Simulation summary

formula, symmetry, system, theory, remark, result
Fr4CrPo4, I-42m, -, r2SCAN+rVV10, -, magnetic moment per atom 0.00 μ_B/atom
TiRh4Zn3 intermetallic, P4/mmm, -, DFT (r2SCAN), -, formation energy from the elements -0.68 eV atom⁻¹
HoWO4Cl, C2/m, -, DFT (r2SCAN), 4f levels left out, convex hull distance ΔE_hull 0.0 meV atom⁻¹; calculated density 6.21 g/cc; formation energy per atom including spin-orbit coupling -2.837 eV atom⁻¹
ordered Bi2Se0.5S2.5, C2/m, -, hybrid DFT (HSE06), -, computed band gap 0.99 eV
Sr2PdIn3 intermetallic, Cm, -, DFT (r2SCAN), -, CIELAB lightness 81; colour parameter a* 0.00; b* value 5; CIELAB chroma C* 5
C13H15Cl2NO3Ru, P-1, -, r2SCAN+rVV10, -, average Bader volume of N 11.6 Å³; average Bader volume of H 5.0 Å³; average Bader volume of Ru 14.2 Å³; average Bader volume of C 10.0 Å³; average Bader volume of O 18.8 Å³; average Bader volume of Cl 29.7 Å³
thallium bismuth uranium sulfide Tl2Bi2US6, C2/m, -, r2SCAN+rVV10, -, U-projected spin moment magnitude from a calculation with spin-orbit coupling 1.76 μB
Y2RhPd intermetallic, P4/mmm, -, DFT (r2SCAN), -, "ε′(633 nm) -4.8; optical dielectric constant (imaginary part, 633 nm) 8.4"
chromium tin oxide Cr3SnO8, P2, -, DFT (r2SCAN), -, magnetic moment per atom 0.50 μ_B/atom
zircon-type CaCrO4 (110) grown on hexagonal ZnO (10-10), -, -, r2SCAN+rVV10 with HSE06 band edges, -, valence band offset (CaCrO4 relative to ZnO) -1.43 eV; conduction band offset (CaCrO4 relative to ZnO) -0.39 eV
magnesium tantalum oxide Mg3Ta6O11, P-3m1, -, DFT (r2SCAN), -, band-gap shift per unit pressure -8.1 meV/GPa; computed band-gap deformation potential dE_g/d ln V 1.66 eV; computed logarithmic volume derivative of the minimum direct bandgap 0.72 eV; modulus of hydrostatic compression 204 GPa
tetragonal TeO2 (110) grown on tetragonal CaMoO4 (112), -, -, r2SCAN+rVV10 with HSE06 band edges, -, valence band offset (TeO2 relative to CaMoO4) 1.00 eV; conduction band offset (TeO2 relative to CaMoO4) 0.30 eV
Y6Cu8P8O3, C222, -, DFT (r2SCAN), -, Y 4d partial density of states at the Fermi level per eV per Y atom 0.18; Cu 3d partial density of states at the Fermi level per eV per Cu atom 0.085; P 3p partial density of states at the Fermi level per eV per P atom 0.24; O 2p partial density of states at the Fermi level per eV per O atom 0.019
silver zinc fluoride Ag2Zn3F8, C2/m, "Ag antisite on the Zn site, Wyck. 4h, x/a = 0, y/b = 0.26, z/c = 0.5", r2SCAN with HSE06 band edges, -, "E_ZPL (electron capture, initial charge 0) 1.89 eV; lattice reorganization energy λ (e⁻ capture, initial q = 0) 0.93 eV; avg. phonon energy (e⁻ capture at q = 0) 40 meV; lower bound on the Huang–Rhys factor S for electron capture in charge state 0 23.0; classical activation energy for non-radiative electron capture by a centre of charge 0 0.25 eV; emission peak energy for radiative electron capture in charge state 0 0.96 eV"
hexagonal InGaO3 (10-12)/cubic PbTe (100) interface, -, -, r2SCAN+rVV10, -, separation work 0.660 J/m2; shortest nearest-neighbor distance across the interface 2.35 angstrom; interfacial dipole shift 0.774 eV
1T-hafnium(IV) telluride, -, -, HSE06+D3(BJ), -, electronic density of states near the Fermi level (within about 0.4 eV) 0.170 states/eV per atom
ordered PbSe0.5Te0.5, P4/mmm, -, DFT (r2SCAN), without LO-TO splitting, highest Γ-point phonon frequency 78 cm⁻¹
thallium copper palladium bromide Tl3Cu2PdBr8, P-3m1, -, r2SCAN+U+rVV10, -, local magnetic moment on Pd 0.32 μB
SmYNCl3, C2/m, -, r2SCAN shifted to the HSE06 gap, -, "n (λ = 589 nm, E at 22° to a) 1.97; refractive index along the b axis at 589 nm 2.04; n(589 nm) at 51° from c 2.04"
lithium copper oxide LiCuO2, C2/m, temperature: 300, r2SCAN+U, -, c-axis lattice thermal conductivity at 300 K from the Boltzmann transport equation with r2SCAN+U 6.32 W m⁻¹ K⁻¹
YMg2Ni2 intermetallic, I4/mmm, -, DFT (r2SCAN), -, Y 4d partial density of states at the Fermi level per eV per Y atom 0.83; Ni 3d partial density of states at the Fermi level per eV per Ni atom 0.48
Tl2CS3 (thallous thiocarbonate), C2/c, -, r2SCAN with spin–orbit coupling, -, intrinsic σ/τ at 900 K 0.00076 ×10¹⁸ per Ω m s
calcium indium nitride Ca9In4N, I4/m, -, DFT (r2SCAN), -, absolute value of the nuclear quadrupole coupling constant of nitrogen 1.25 MHz; position of the highest-frequency peak in the nitrogen NQR spectrum 0.940 MHz
ScHf4Se8, R-3m, -, DFT (r2SCAN), -, CIELAB lightness 61; colour parameter a* -11; b* value -8; CIELAB chroma C* 14